Simulation summary

- orthorhombic chromium nickel silicide CrNiSi (Pnma, no. 62), spin-parallel state: DFT-PBEsol net magnetization 0.62 μ_B/atom
- alpha-cristobalite GeO2 (P41212): DFT-r2SCAN average Bader charge of Ge 2.55 e, average Bader charge of O -1.27 e
- orthorhombic zirconium titanium telluride ZrTiTe3 (Cmc21, no. 36): r²SCAN+rVV10 D(E_F) 0.19 per eV per atom
- Sr6N2Te3 (R-3c), at 300 K: r²SCAN+rVV10 100 × F_cubic/F_harmonic at classical thermal displacements 16, 4ph percentage of the scattering rate of heat-carrying modes 7, 100 × κ_C/(κ_P + κ_C) 14
- Er5(BO3)2F9 (C2/c): DFT-r2SCAN m_e* 1.00 m₀
- Ni2AuGa (P4/mmm), +2.4% biaxial strain in the (001) plane: DFT-HSE06 lowest ω_opt(Γ) (< 0 if imaginary) 91.20 cm^-1
- cubic Ta-Mo-Ni-Al compound TaMoNiAl (F-43m, no. 216), +1.5% uniaxial deformation along [001]: DFT-r2SCAN average DOS within approximately ±0.2 eV of the Fermi level 0.355 states/eV per atom, Fermi velocity averaged over the Fermi surface 2.173 10⁵ m/s, elastic strain energy 2.110 meV atom⁻¹, axial stress under uniaxial loading (tensile positive) 3.030 GPa
- rhombohedral silver aluminum sulfide AgAlS2 (R-3m, no. 166), biaxially strained by +2% in the (0001) plane, cell otherwise fixed: WC elastic strain energy 6.846 meV atom⁻¹, mean in-plane stress (negative in compression) 2.658 GPa
- monoclinic ordered Hf0.25Zr0.75B (Cm, no. 8): PET-OMAD-S (machine-learned potential) lowest ω_opt(Γ) (< 0 if imaginary) 147.2 cm^-1
- orthorhombic cesium titanium phosphide Cs2TiP2 (Ibam, no. 72): r²SCAN+rVV10 size of the Ti NMR quadrupolar coupling C_Q 31.2 MHz, highest-frequency Ti NQR line 6.70 MHz, electric field gradient V_zz at P 4.02 ×10²¹ V/m², phosphorus electric field gradient (EFG) asymmetry parameter 0.25
- orthorhombic AgSbS (Pnma, no. 62): DFT-HSE06 theoretical band-gap energy 0.76 eV
- ScN(100)/ferroelectric orthorhombic ZrO2(100) interface: r²SCAN+rVV10 with HSE06 band edges valence band lineup (ScN measured from ZrO2) 2.53 eV, conduction band lineup (ScN measured from ZrO2) -2.05 eV
- Ni3S2(01-12) deposited on Ag2O(110): r²SCAN+rVV10 shortest interatomic distance across the interface 1.83 Å
- monoclinic C13H20Cl2N2Ru (Cc, no. 9): r²SCAN+rVV10 electric field gradient V_zz at Ru 5.93 ×10²¹ V/m², ruthenium electric field gradient (EFG) asymmetry parameter 0.77, size of the Ru NMR quadrupolar coupling C_Q 66.0 MHz, highest-frequency Ru NQR line 18.1 MHz
- LaInSn6 (P4/mmm): DFT-r2SCAN CIELAB lightness L* 88, a* 2, b* value -1, chroma (C*_ab) 2
- YSe(100) deposited on Bi4Te3(10-11): r²SCAN+rVV10 shortest interatomic distance across the interface 2.97 Å, interfacial dipole energy -1.65 eV